Simulation summary

According to r2SCAN meta-GGA, Zn6CuHf (P4/mmm, #123) has a volume of the conventional unit cell (8 atoms) of 116.3 Å³ and a volume per atom of 14.53 Å³.